Computed values

r²SCAN predicts that hexagonal gadolinium oxide has a volume of the unit cell of 71.00 Å³ and a number of atoms in the cell of 5. SevenNet-0+D3(BJ) (machine-learned potential) predicts that Mo1 S1 Te1 (R3m) has a unit cell volume (hexagonal axes, 9 atoms) of 181.6 Å³. HSE predicts that Pt2Mo-type VNi2 (Immm) has a conventional cell volume of 66.03 Å³ and a number of formula units Z of 2. r²SCAN+rVV10 gives Au1 Ba2 Bi1 (Fm-3m) a volume of the unit cell (Z = 4) of 567.4 Å³ and a volume per atom of 35.46 Å³.